Calculated properties

We ran r2SCAN+rVV10 on GeOSe [P21/c] and found that its effective mass of electrons at an angle of 2° to the crystallographic c axis is 0.18 m_e, its m<sub>e</sub>* at 2° from the (100) plane normal is 0.41 m_e and its b-axis electron effective mass is 1.7 m_e.

We ran r2SCAN+rVV10 on HoCaKBr<sub>6</sub> [P-31c] and found that its m<sub>e</sub>* in the ab plane is 2.7 m_e and its electron effective mass along c is 9.3 m_e.

We ran r2SCAN+U on NiLi<sub>5</sub>OF<sub>5</sub> [P4/mmm] and found that its m<sub>e</sub>* in the ab plane is 16 m_e.

When PuTlTeO<sub>6</sub> [C2/m] is calculated with r2SCAN, the b-axis electron effective mass is 1.1 m_e and the electron effective mass m<sub>e</sub>* at 21° from the (001) normal is 14 m_e.

When ZnCaSrAsP [Cmc2<sub>1</sub>] is calculated with r2SCAN, the electron mass parallel to the a-axis is 0.17 m_e, the electron effective mass along c is 0.72 m_e and the b-axis electron effective mass is 1.1 m_e.

When Sr2ZnBr6 [P21/c] is calculated with r2SCAN+rVV10, the effective mass of electrons at an angle of 4° to the crystallographic c axis is 0.54 m_e, the b-axis electron effective mass is 0.56 m_e and the m<sub>e</sub>* at 4° from the (100) plane normal is 0.74 m_e.

When VHfI<sub>6</sub> [P-31m] is calculated with r2SCAN+U+rVV10, the m<sub>e</sub>* in the ab plane is 13 m_e and the electron effective mass along c is 1.0 m_e.

When Ga<sub>4</sub>NaI<sub>5</sub> [I4/m] is calculated with r2SCAN+rVV10, the m<sub>e</sub>* in the ab plane is 0.40 m_e and the electron effective mass along c is 0.26 m_e.

We ran r2SCAN+rVV10 on CuTlAsBr<sub>6</sub> [C2] and found that its m<sub>e</sub>* at 19° from the (100) plane normal is 4.0 m_e, its b-axis electron effective mass is 4.5 m_e and its effective mass of electrons at an angle of 19° to the crystallographic c axis is 7.5 m_e.

When Pr<sub>2</sub>Ge<sub>2</sub>O<sub>7</sub> [P1] is calculated with r2SCAN, the effective electron mass at 13° to the b* axis is 0.41 m_e, the effective mass of electrons at an angle of 4° to the crystallographic c axis is 0.45 m_e and the m<sub>e</sub>* (12° from [100]) is 0.53 m_e.

We ran r2SCAN+rVV10 on AuPSe [Pca2<sub>1</sub>] and found that its electron effective mass along c is 0.20 m_e, its electron mass parallel to the a-axis is 0.47 m_e and its b-axis electron effective mass is 0.47 m_e.

We ran r2SCAN+rVV10 on PdCs<sub>2</sub>ICl<sub>3</sub> [Amm2] and found that its electron effective mass along c is 0.60 m_e, its b-axis electron effective mass is 0.90 m_e and its electron mass parallel to the a-axis is 22 m_e.

When TlAl<sub>3</sub>B<sub>4</sub>O<sub>12</sub> [R32] is calculated with r2SCAN, the m<sub>e</sub>* in the ab plane is 0.52 m_e and the electron effective mass along c is 0.64 m_e.

When CsPSeS<sub>2</sub> [Immm] is calculated with r2SCAN+rVV10, the electron effective mass along c is 0.90 m_e, the electron mass parallel to the a-axis is 1.1 m_e and the b-axis electron effective mass is 2.5 m_e.

When RhBa<sub>2</sub>F<sub>8</sub> [C2/m] is calculated with r2SCAN, the electron mass parallel to the a-axis is 46 m_e.

We ran r2SCAN on Pb<sub>3</sub>LiNa<sub>3</sub>O<sub>8</sub> [R-3m] and found that its m<sub>e</sub>* in the ab plane is 0.31 m_e and its electron effective mass along c is 0.43 m_e.

We ran r2SCAN+rVV10 on C6H6CuN8O4 [P21/c] and found that its electron effective mass along an axis tilted 24 degrees from [101] is 42 m_e.

When BPSe<sub>4</sub> [I-4] is calculated with r2SCAN, the m<sub>e</sub>* in the ab plane is 1.2 m_e and the electron effective mass along c is 0.80 m_e.

We ran r2SCAN on V<sub>3</sub>CuO<sub>8</sub> [P-1] and found that its effective electron mass at 24° to the b* axis is 1.9 m_e, its effective mass of electrons at an angle of 31° to the crystallographic c axis is 3.0 m_e and its m<sub>e</sub>* (38° from [100]) is 7.7 m_e.

When NiS<sub>2</sub>O<sub>8</sub> [R3] is calculated with r2SCAN+U, the m<sub>e</sub>* in the ab plane is 3.1 m_e.

We ran r2SCAN on Cr2ZrO8 [Pmn21] and found that its electron mass parallel to the a-axis is 1.9 m_e, its electron effective mass along c is 2.3 m_e and its b-axis electron effective mass is 4.7 m_e.